Computed values

With r2SCAN meta-GGA, we obtain for nickel monoaluminide (NiAl) [C2/m] a (ρλ)_max (worst transport axis) of 25.8 ×10⁻¹⁶ Ω m². With r2SCAN+SOC, we obtain for Mg2Al3VS8 [R-3m] an orbital magnetic moment of vanadium with spins along the a axis of -0.032 μB. Calculations on BeCdZn2S4 [Amm2] with GGA-PBEsol yield a CBM effective mass of 0.20 mₑ. With r2SCAN meta-GGA, we obtain for YCuSbO [P4/nmm] an interband ε_2 at 0.5 eV of 9.5, an interband ε_2 at 0.75 eV of 8.1, an interband ε_2 at 1 eV of 4.8, an interband ε_2 at 1.25 eV of 4.1, an interband ε_2 at 1.5 eV of 4.2 and an interband ε_2 at 2 eV of 1.4. With r2SCAN meta-GGA, we obtain for Y8CoAu2 [C2/m] a computed VBM–CBM gap of 0.00 eV. With r2SCAN meta-GGA, we obtain for La2ZnIrO6 (lanthanum zinc iridium oxide) [P21/c] a formation energy from the elements of -2.48 eV per atom. Calculations on ZrRhPdAu [Pmmm] (-0.8% uniaxial strain along [010]) with SOGGA yield a density of states within about 0.2 eV of the Fermi energy of 0.165 states/eV per atom, an avg. Fermi velocity v_F of 3.969 10⁵ m/s, a strain energy per atom of 0.634 meV/atom and a uniaxial tensile stress (negative in compression) of -1.583 GPa. Calculations on p-type carriers in RbLi2(NH2)3 [Cmcm] with HSE06+SOC yield a thermoelectric power (TEP) at 600 K with doping of 1e+18 per cubic centimetre of 719 uV/K, a thermoelectric power (TEP) at 600 K with doping of 1e+19 per cubic centimetre of 521 uV/K, a thermoelectric power (TEP) at 600 K with doping of 1e+20 per cubic centimetre of 323 uV/K and a thermoelectric power (TEP) at 600 K with doping of 1e+21 per cubic centimetre of 130 uV/K.